First-principles data

(NH4)3CsGe4Br12 [R3]; r2SCAN+rVV10; unit-cell volume (hexagonal axes) 2043 Å³; number of formula units Z 3
Pb2SSe [#166]; r²SCAN; cell volume V (hexagonal axes) 672.7 Å³; number of formula units Z 6
Pb4CdS3Se2 [#160]; SevenNet-l3i5 (machine-learned potential); unit-cell volume (hexagonal axes) 807.7 Å³; number of formula units Z 3
MgGeZn2O4 [#6]; GGA-PBEsol; conventional cell volume 101.2 Å³; number of atoms in the cell 8; volume per atom 12.65 Å³
NaMo6Cl13 [#2]; r2SCAN+U+rVV10; unit-cell volume 951.6 Å³; number of atoms in the cell 40
MgSiO3 ilmenite; r2SCANh; volume of the unit cell (hexagonal axes) 260.7 Å³; number of atoms in the cell 30
BeCu2SnSeS3 [#1]; PET-MAD-S 1.6 (machine-learned potential); conventional cell volume 153.1 Å³; number of formula units Z 1; volume per atom 19.14 Å³
TaMo2B2 [P4/mbm]; TM; cell volume V 117.2 Å³; number of atoms in the cell 10
β-GaS [P63/mmc]; vdW-DF-cx; volume of the unit cell 172.8 Å³; number of formula units Z 4
GaB5N4P2 [#8]; PBE+D3(BJ); conventional cell volume 297.4 Å³; number of formula units Z 2
rock-salt UO; rVV10; unit cell volume (Z = 4) 119.7 Å³; volume per atom 14.96 Å³
LaVO4 [#125]; r²SCAN; conventional cell volume 160.4 Å³; number of atoms in the cell 12; volume per atom 13.37 Å³
AsTe5 [#65]; r2SCAN+rVV10; unit cell volume 361.6 Å³; number of atoms in the cell 12; volume per atom 30.13 Å³
CaZnSn [#186]; r²SCAN; unit-cell volume (6 atoms) 141.4 Å³
ZrNbSn [I4/mmm]; HSE; cell volume V (Z = 4) 252.0 Å³
In2VAsSe6 [#7]; r2SCAN+rVV10; cell volume 505.8 Å³; number of atoms in the cell 20
chalcopyrite ZnGeP2 [I-42d]; PET-OMAD-S+D3(BJ) (machine-learned potential); conventional cell volume (16 atoms) 306.3 Å³; volume per atom 19.14 Å³
zinc-blende MgSe; r²SCAN; volume of the unit cell 209.5 Å³; number of atoms in the cell 8
Sr2Pb2EuCu3O8 [#123]; r2SCAN+U; volume of the unit cell 231.8 Å³; number of atoms in the cell 16
La3AlC [#221]; GGA-PBE; cell volume V 143.2 Å³; number of atoms in the cell 5
SrPb2(PF6)F5 [#1]; r2SCAN+rVV10; unit-cell volume (15 atoms) 215.2 Å³
ZrCuGaSn [P-1]; MS-PBEl; unit cell volume (4 atoms) 70.85 Å³; volume per atom 17.71 Å³
Pt2Ga5 [#166]; HISS+SOC; unit-cell volume (hexagonal axes) 373.8 Å³; number of formula units Z 3
In2AsP [Imma]; PET-OMAD-S (machine-learned potential); unit-cell volume 687.2 Å³; number of atoms in the cell 32; volume per atom 21.47 Å³